Simulation summary

1. C4H8CdCl2N8 (P21/c): DFT-HSE06 computed E<sub>g</sub>^dir 5.44 eV, bandgap calculated with spin–orbit coupling (SOC) 5.26 eV
2. AlGaS<sub>4</sub>Sr (#125), N substitutional on S (NS): DFT-HSE06 (3+/2+) triple donor level above the valence band 0.41 eV, (3+/2+) triple donor level below the conduction band 3.33 eV, (2+/+) double donor level above the valence band 0.74 eV, (2+/+) double donor level below the conduction band 3.01 eV, (+/0) donor level above the valence band 0.80 eV, (+/0) donor level below the conduction band 2.95 eV
3. MnAs(10-10) grown on As<sub>2</sub>Te<sub>3</sub>(001): r2SCAN+rVV10 shortest nearest-neighbor distance across the interface 2.44 angstrom, interface dipole (ID) 0.424 eV
4. Bi4Zn2Sr2CaBa (Cm, #8), +3% (001) biaxial strain: mTASK computed lowest direct band-gap energy E<sub>dir</sub> 0.717 eV
5. C<sub>2</sub>H<sub>12</sub>N<sub>6</sub>O<sub>8</sub>S<sub>2</sub>Zn (#122): r2SCAN+rVV10 effective mass of electrons 0.63 m_e
6. Ba<sub>7</sub>Nb<sub>4</sub>O<sub>21</sub>Ti<sub>2</sub> (#166), temperature: 300 K: DFT-r2SCAN lattice thermal conductivity along the a axis within a single 100 nm grain 2.8 W/(m·K), single-grain lattice thermal conductivity κ<sub>l</sub> (b axis, 100 nm grain) 2.8 W/(m·K), intragrain lattice thermal conductivity along c for a grain size of 100 nm 1.8 W/(m·K)
7. In<sub>6</sub>S<sub>2</sub>Se<sub>3</sub>Te (#156), P substitutional on S (PS) (site 1 of 2), 25% P substitution: r2SCAN+D3(BJ) (remark: doubtful) net spin magnetic moment per cell 0.167 μ_B, maximum site-projected spin moment 0.060 μ_B
8. Ca<sub>2</sub>InPt<sub>3</sub>(10-17) slab (#166): DFT-PBEsol work function Φ 3.49 eV